| formula | space group | functional | static permittivity, as AMSET was given it | polar phonon's effective energy [meV] |
|---|---|---|---|---|
| orthorhombic La(CN$_2$)F | Cmcm | phonons at Γ and the response to a field (r2SCAN) | 14.5 | 47 |